First-principles data

Task: estimate the r²SCAN result for a (001) slab of tetragonal Cu2MgSiS4 [No. 121] (terminated by half a plane of Cu over 2 S, from the bulk band edges).
Answer: VBM depth below vacuum 4.98 eV

Q: What does r²SCAN give for trigonal PdSnF6 [No. 163]?
A: The antiferromagnetic transition temperature is 9.9 K, the mean-field ordering temperature is 16 K, the paramagnetic Curie–Weiss temperature is -25 K, the width of the magnon spectrum is 5.3 meV, the maximum magnon velocity is 4.0 km s⁻¹ and the slowest magnon speed is 0.94 km s⁻¹.

Q: What does r²SCAN give for monoclinic La2Y2Mg [No. 12]?
A: The unscreened plasma energy of the conduction electrons is 2.91 eV, the minimum unscreened plasma energy over polarizations is 2.55 eV, the energy of the lowest-lying plasmon is 11.29 eV, the localized surface plasmon resonance quality factor −ε_1/ε_2 at 633 nm is 0.50, the total solar absorptance of an opaque surface is 34 % and the fraction of daylight transmitted by a 10-nm-thick film is 25 %.

Q: What does r²SCAN give for hexagonal HfPdGe [No. 186]?
A: The net spin moment is 0.00 Bohr magnetons per atom.

Task: estimate the r²SCAN+rVV10 with HSE06 band edges result for a vacancy on the chlorine sublattice (VCl) in trigonal TbAl3Cl12 [No. 151] (growth environment most conducive to this defect, lattice site 6c (0.01, 0.18, 0.51)).
Answer: formation energy E_f of the defect with charge +1 for a Fermi level at the top of the valence band -1.86 eV, formation energy E_f of the defect with charge 0 for a Fermi level at the top of the valence band 1.73 eV and formation energy E_f of the defect with charge -1 for a Fermi level at the top of the valence band 5.55 eV

Q: What does r²SCAN give for tetragonal Mg6PdCu [No. 139]?
A: The resistivity–mean free path product along the worst axis is 13.5 ×10⁻¹⁶ Ω m².

Q: What does r²SCAN give for a (112) slab of tetragonal AlSi2 [No. 141]?
A: The WF is 4.72 eV.

Task: estimate the r²SCAN result for tetragonal Hf6AlSn [No. 123].
Answer: Im ε_inter at ħω = 3 eV 15 and Im ε_inter at ħω = 5 eV 8.6

Q: What does r²SCAN give for orthorhombic Ba2Au3Al5 [No. 72]?
A: The real part ε_1 of the complex permittivity for 633 nm light is -7.8 and the absorptive part ε_2 of the complex permittivity for 633 nm light is 14.

Task: estimate the r²SCAN+rVV10 result for a-SiB:H (39 at.% Si, 45 at.% B and 16 at.% H, mass density 1.946 g cm⁻³) (remark: a learned potential made the glass).
Answer: tensile modulus 96.064 GPa, average CN 5.012, average bond distance 2.013 Å, formation energy per atom (E_form) 0.197 eV atom⁻¹ and pressure (p) -1.904 GPa

Q: What does HSE give for monoclinic La2ZnSi [No. 11]?
A: The density of states within about 0.4 eV of the Fermi energy is 0.714 states/eV per atom.

Task: estimate the r²SCAN+rVV10 result for monoclinic CsTlAgBr6 [No. 5].
Answer: first-neighbor distance r(Ag–Br) 2.59 Å, first-neighbor distance r(Tl–Br) 2.66 Å and first-neighbor distance r(Cs–Br) 3.52 Å